Calculated properties

r²SCAN run on Au2 Ge1 Sr1 (space group Cmcm) finished: ρλ figure of merit along the worst transport axis = 41.4 ×10⁻¹⁶ Ω m²
r²SCAN run on caesium tetrafluoroborate (space group Pnma) finished: splitting of the top two valence bands = 0.00 eV